| Formula | Symmetry | Functional | Result |
|---|---|---|---|
| Ca2Au9Bi | R-3m | DFT-r2SCAN | reflectance trough wavelength 540 nm; reflectance R(λ_dip) 56 % |
| cubic Mo-Ga compound MoGa12 | Im-3 | BEEF-vdW | V/N 17.7 A^3/atom |
| Li15(NH)7(NH2) | Pc | DFT-r2SCAN | convex hull distance ΔE_hull 5 meV atom⁻¹; crystal binding energy relative to isolated atoms 3.17 eV per atom; theoretical density 1.48 g cm⁻³ |
| monoclinic manganese tantalum telluride (MnTa2Te6) | C2/m | r2SCAN+rVV10 | exfoliation energy 25.0 meV Å⁻²; E_exfoliation 102 meV atom⁻¹; single-layer electronic density of states at the Fermi energy 0.31 per eV per atom; work function W of the 2D sheet 4.93 eV; monolayer thickness between outermost atomic centers 3.98 Å |